Calculated properties

Compound & Space group & Method & Result \\
\hline
PtHfS4 & P2/m, #10 & PET-MAD-S 1.6+D3(BJ) (machine-learned potential) & unit-cell volume (6 atoms) 123.1 Å³ \\
NaPSeTe & P3m1, #156 & PET-OMAD-S+D3(BJ) (machine-learned potential) & cell volume V (4 atoms) 117.6 Å³ \\
HfCd3Mg3O8 & C2/m, #12 & optB88-vdW & unit cell volume 377.2 Å³; number of atoms in the cell 30 \\
Zr3La & Pmm2, #25 & DFT (PBEsol) & volume of the conventional unit cell 98.26 Å³; number of atoms in the cell 4 \\
Zn2P & C2/m, #12 & DFT (LDA) & conventional cell volume 174.5 Å³; number of atoms in the cell 12; volume per atom 14.54 Å³ \\
InNbErC & P63mc, #186 & SevenNet-0 (machine-learned potential) & cell volume V (8 atoms) 146.7 Å³; volume per atom 18.34 Å³ \\
Cu2HgZrSe2Te2 & Fmm2 & DFT (r2SCAN) & unit cell volume (32 atoms) 872.9 Å³ \\
scheelite-type sodium periodate & I41/a, #88 & DFT (PBE) & unit cell volume (24 atoms) 363.1 Å³ \\
SnCuSbTe & R3m, #160 & DFT (PBEsol) & volume of the unit cell (hexagonal axes) 351.9 Å³; number of atoms in the cell 12; volume per atom 29.33 Å³ \\
beryllium diphosphide & C2/c, #15 & DFT (r2SCAN) & cell volume (Z = 16) 757.9 Å³ \\
Ge2AlTaO6 & P4/mmm, #123 & DFT (PBE) & cell volume 117.8 Å³; number of atoms in the cell 10 \\
Yb2BaAs2 & P-3m1, #164 & DFT (r2SCAN) & unit cell volume 161.2 Å³; number of formula units Z 1 \\